W2CoLa2Sr2O12 (0001) surface (R-3m, No. 166), outermost layer Sr, subsurface 3 O, from the bulk band edges by r2SCAN+U → surface electron affinity 1.9 eV
Y3LaO6 (001) surface (C2, No. 5), outermost layer YO3, subsurface 2 Y, from the bulk band edges by hybrid DFT (HSE06) → surface electron affinity 0.5 eV
CoLaSeO6 (10-10) surface (P312, No. 149), outermost layer LaO2, subsurface Se, from the bulk band edges by r2SCAN+U → surface electron affinity 1.5 eV
Ho3PrS6 (001) surface (P21/m, No. 11), outermost layer S, subsurface HoS, from the bulk band edges by DFT (r2SCAN) (remark: 4f levels left out) → surface electron affinity 4.0 eV
CdCl2-type NiI2 (R-3m), (10-110) surface, ending in I over Ni, from the bulk band edges by r2SCAN+U+rVV10 → surface electron affinity 4.4 eV
CuLaTeSe (011) surface (P21/c, No. 14), outermost layer Cu, subsurface Te, from the bulk band edges by r2SCAN+rVV10 → surface electron affinity 3.8 eV
PtSnSe4 (C2/m, No. 12), 2D sheet, 1 layer by MS2 → surface electron affinity 4.6 eV
sillenite-type TiBi12O20 (110) surface, outermost layer half a plane of Bi, subsurface 3 O, from the bulk band edges by DFT (r2SCAN) → surface electron affinity 2.8 eV
ReNd3O7 (101) surface (Cmcm, No. 63), outermost layer O, subsurface O and O, from the bulk band edges by DFT (r2SCAN) (remark: 4f levels left out) → surface electron affinity 3.4 eV
orthorhombic CsCaI3 (Pnma), (100) surface, ending in 2 I over Cs, from the bulk band edges by hybrid DFT (HSE06) → surface electron affinity 2.3 eV
VCdNaO4 (110) surface (Cmcm, No. 63), outermost layer O, subsurface V, Na and 2 O, from the bulk band edges by hybrid DFT (HSE06) → surface electron affinity 3.2 eV
Al2B2N3As (010) surface (Cm, No. 8), 6.6 Å film by DFT (r2SCAN) → surface electron affinity 3.3 eV